{"formula": "H2V2O5", "sg": "C2/m", "case": "+2.4% biaxial strain in the (001) plane", "xc": "PBEsol+DMFT", "electronic heat capacity coefficient γ [mJ/(mol K²)]": 128.34}
{"formula": "SbAuNiSn", "sg": "No. 156", "xc": "PBEsol+DMFT", "electronic heat capacity coefficient γ [mJ/(mol K²)]": 4.316}
{"formula": "NiMnSeS", "sg": "No. 25", "xc": "PBEsol+DMFT", "electronic heat capacity coefficient γ [mJ/(mol K²)]": 12.060}
{"formula": "L10 PtV", "xc": "PBEsol+DMFT", "electronic heat capacity coefficient γ [mJ/(mol K²)]": 4.634}